First-principles data

With r2SCAN, we obtain for ScPdPtCu [I$\bar{4}$m2] an interband contribution to ε$_{2}$ at 0.5 eV of 4.1, an interband contribution to ε$_{2}$ at 0.75 eV of 12, an interband contribution to ε$_{2}$ at 1 eV of 21, an interband contribution to ε$_{2}$ at 1.25 eV of 28, an interband contribution to ε$_{2}$ at 1.5 eV of 26 and an interband contribution to ε$_{2}$ at 2 eV of 26. With r2SCAN, we obtain for Ta$_{2}$IrSi$_{2}$ [C2/m] a CIE L* of 77, an a* value of 0.00, a yellowness (b*) of 2 and a chroma in the CIE L*a*b* colour space of 2. Calculations on Lu$_{2}$ZrO$_{5}$ [Cmcm] with r2SCAN yield a bulk modulus B of 159 GPa. With HSE06, we obtain for Pt2TeS6 [P-31m] a computed lowest direct bandgap of 1.08 eV, a bandgap calculated with spin–orbit coupling (SOC) of 0.18 eV and a computed lowest direct energy gap with spin–orbit effects of 0.97 eV. Calculations on ScHfRhPt [F$\bar{4}$3m] with r2SCAN yield a real part of the dielectric function at 633 nm of -7.8 and an imaginary part of the relative permittivity at 633 nm of 6.1. Calculations on Cu$_{2}$SiS$_{3}$ (010) covered by Si (100) with r2SCAN+rVV10 yield an ideal work of separation of 1.10 J m-2, a shortest interatomic distance across the interface of 2.22 angstrom and an interface dipole (ID) of -0.18 eV. Calculations on HfTiRh$_{6}$ [P4/mmm] with r2SCAN yield a bulk modulus B of 246 GPa. Calculations on Au$_{2}$NiAg$_{3}$In$_{2}$ [C222] with PBEsol yield a bulk modulus B of 129 GPa.